{"compound": "Cr2RhN", "space_group": "R3m", "method": "r²SCAN", "unit-cell volume (hexagonal axes, Z = 3) [Å³]": 124.1}
{"compound": "1H-CaAlSi", "method": "GGA-PBE", "unit-cell volume (3 atoms) [Å³]": 67.08, "volume per atom [Å³]": 22.36}
{"compound": "Ba2SrZn3O6", "space_group": "C2, no. 5", "method": "r²SCAN+D3(BJ)", "unit-cell volume [Å³]": 384.4, "number of atoms in the cell": 24}
{"compound": "Ni6GeSi5", "space_group": "Pm", "method": "SevenNet-0 (machine-learned potential)", "unit-cell volume [Å³]": 143.8, "number of formula units Z": 1, "volume per atom [Å³]": 11.98}
{"compound": "KHo2CuSe4", "space_group": "Cmcm, no. 63", "method": "r²SCAN", "volume of the conventional unit cell [Å³]": 807.4, "number of formula units Z": 4}
{"compound": "Ru2Ni3Ag", "space_group": "P4/mmm, no. 123", "method": "MS1", "unit-cell volume (6 atoms) [Å³]": 74.95, "volume per atom [Å³]": 12.49}
{"compound": "cubic antiperovskite Mg3NP", "method": "r²SCAN+SOC", "unit cell volume (5 atoms) [Å³]": 71.57}
{"compound": "aluminum molybdate", "space_group": "P21/c, no. 14", "method": "RPBE", "unit-cell volume [Å³]": 2221, "number of formula units Z": 8}